Calculated properties

DFT-r2SCAN predicts that a (111)-oriented surface of orthorhombic AlAg₂Sr₂ in Fdd2 has an adsorption energy of whole NH3 in r2SCAN of -0.77 eV.